First-principles data

r²SCAN, for the best-conducting or the mean polarisation gives Li3CaHf12N16 in Im-3m an energy of the lowest plasmon for the best-conducting or the mean polarisation of 1.94 eV.
r²SCAN + SOC gives positive charge carriers (holes) in Na2ZnSi2O6 in Fdd2 (remark: The holes are so heavy that they may hop rather than move in bands, which the calculation assumes) a Seebeck coefficient at 900 K (doping 1e+18 per cm³) of 882 μV/K, a Seebeck coefficient at 900 K (doping 1e+19 per cm³) of 684 μV/K, a Seebeck coefficient at 900 K (doping 1e+20 per cm³) of 486 μV/K and a Seebeck coefficient at 900 K (doping 1e+21 per cm³) of 287 μV/K.
r2SCAN predicts that Rh2PtSn4 in C2/m has an absorption of a small sphere in water (400 to 700 nm) of 15 μm²/μm³ and an absorption of a small sphere in water (700 to 1350 nm) of 4.7 μm²/μm³.
r2SCAN predicts that Zn4HfN4 in C2/m has a calculated least direct gap of 1.14 eV.